Calculated properties

Ti2SSe2Te (P3m1) / rVV10 / average volume per atom 23.2 Å3/atom